DFT results

PBEsol gives CaZrP2O8 (P-3m1) a conventional cell volume (Z = 1) of 157.6 Å³.
r²SCAN predicts that cubic ScCoIn2 (Fm-3m) has a cell volume V (16 atoms) of 298.7 Å³.
PBEsol predicts that monoclinic HfTa3Si4 (Pm) has a volume of the conventional unit cell of 123.2 Å³, a number of atoms in the cell of 8 and a volume per atom of 15.40 Å³.
r²SCAN predicts that tetragonal Ca2PdAg (P4/mmm) has a volume of the conventional unit cell (Z = 1) of 93.12 Å³ and a volume per atom of 23.28 Å³.
r²SCAN gives In2Ga2N3As (P3m1) a unit cell volume (Z = 1) of 128.6 Å³.
GFN1-xTB (tight binding) predicts that tetragonal SiGe3 (P-4m2) has a volume of the conventional unit cell of 94.89 Å³ and a number of atoms in the cell of 4.
r²SCAN gives Sc3NbBe4Si4 (P-3m1) a unit cell volume of 172.9 Å³ and a number of atoms in the cell of 12.
PET-MAD-S 1.6 (machine-learned potential) gives monoclinic SnGeSi6 (Pm) a volume of the unit cell of 176.8 Å³ and a number of atoms in the cell of 8.
PBEsol+U gives monoclinic Cs2Cd2SnTe4 (C2/m) a volume of the conventional unit cell of 663.6 Å³ and a number of formula units Z of 2.
GFN1-xTB (tight binding) gives TiSi4C5 (P3m1) a unit cell volume of 112.9 Å³ and a number of atoms in the cell of 10.
r2SCAN+rVV10 predicts that hexagonal Na3Mo2Br9 (P-62m) has a unit-cell volume (14 atoms) of 388.8 Å³.
r2SCAN+rVV10 gives rhombohedral CsNa2PuCl6 (R3) a volume of the unit cell (hexagonal axes, 30 atoms) of 876.0 Å³.
PBEsol+D3(BJ) gives chalcopyrite magnesium germanium phosphide a unit cell volume of 342.8 Å³ and a number of formula units Z of 4.
OFR2 gives tetragonal Ba2CrNbSO5 (I4mm) (remark: not the ground state) a cell volume V of 289.1 Å³ and a number of formula units Z of 2.
rVV10 gives monoclinic H4FeNiO4 (P2/m) a volume of the conventional unit cell (Z = 1) of 82.03 Å³ and a volume per atom of 8.203 Å³.
HSE06 gives triclinic KGe2H3O5 (P1) a unit cell volume (11 atoms) of 165.5 Å³.
r2SCAN+SOC gives tetragonal PbTiO3 (lead titanate) (P4mm) a unit-cell volume (Z = 1) of 65.20 Å³.
HSE06+D3 predicts that tetragonal ScAgTe2 (P-4m2) has a unit-cell volume (4 atoms) of 126.7 Å³ and a volume per atom of 31.67 Å³.
r²SCAN gives Al2Si4O9F4 (C2) a unit-cell volume (Z = 2) of 466.6 Å³.
r2SCAN+rVV10 gives Sc6Bi5Te (C2/m) a unit cell volume (Z = 2) of 635.8 Å³ and a volume per atom of 26.49 Å³.
MACE-MPA-0 (machine-learned potential) predicts that Be2Mg5ZnS8 (C2) has a cell volume V of 649.2 Å³ and a number of formula units Z of 2.
r²SCAN gives orthorhombic Ce(AsO4)F (Pnma) a conventional cell volume (28 atoms) of 412.4 Å³.
PET-OMat-S (machine-learned potential) predicts that tetragonal SrPtSn2Ge (I4mm) has a unit cell volume of 250.0 Å³ and a number of formula units Z of 2.
r²SCAN gives rhombohedral CuZnSe2 (R3m) a cell volume (hexagonal axes) of 257.2 Å³, a number of formula units Z of 3 and a volume per atom of 21.43 Å³.